Simulation summary

Task: estimate the DFT (r2SCAN) result for orthorhombic KGaPO₄F (Pna2₁).
Answer: magnetic moment per formula unit 0.00 μB